Simulation summary

formula & symmetry & theory & result \\
\hline
SrTa2V2O11 (strontium tantalum vanadium oxide) & Cm & DFT-r2SCAN & percentage lattice strain Δa/a at 1% volume dilatation 0.29; percentage b-axis strain at 1% volumetric strain 0.19; axial strain ε_c (%) at a volume strain of 1% 0.54 \\
Ag6RuF12 (silver ruthenium fluoride) & R-3 & DFT-r2SCAN & percentage lattice strain Δa/a at 1% volume dilatation 0.27; axial strain ε_c (%) at a volume strain of 1% 0.46 \\
SnGe3 (tin germanide) & P-4m2 & DFT-r2SCAN & percentage lattice strain Δa/a at 1% volume dilatation 0.34; axial strain ε_c (%) at a volume strain of 1% 0.31 \\
Ba3Si4 (barium silicide) & P4_2/mnm & DFT-r2SCAN & percentage lattice strain Δa/a at 1% volume dilatation 0.37; axial strain ε_c (%) at a volume strain of 1% 0.26 \\